We ran r2SCAN+rVV10 on TaN(100)/ML WSe2 and found that its vertical separation dz at the interface is 2.88 Å, its work function Φ of the contact is 3.12 eV and its sheet-induced vacuum level shift is 0.814 eV. When the Sn(100)/scheelite-type PbWO4(101) interface is calculated with r2SCAN+rVV10, the film–substrate separation is 2.57 Å. We ran r2SCAN+rVV10 on the Ru(0001)/zircon-type ZrSiO4(100) interface and found that its film–substrate separation is 2.03 Å. We ran r2SCAN+rVV10 on the Sr(001)/rutile-type SnO2(100) interface and found that its film–substrate separation is 0.82 Å. When the Pt(001)/antifluorite-type Li2O(111) interface is calculated with r2SCAN+rVV10, the film–substrate separation is 1.95 Å. We ran r2SCAN+rVV10 on the Bi(0001)/ZrO2(100) (polar orthorhombic hafnia type) interface and found that its film–substrate separation is 2.37 Å. We ran r2SCAN+rVV10 on the Ni(111)/BN(110) (zinc blende type) interface and found that its film–substrate separation is 1.85 Å. When the Au(111)/HfO2(110) (polar orthorhombic hafnia type) interface is calculated with r2SCAN+rVV10, the film–substrate separation is 2.34 Å.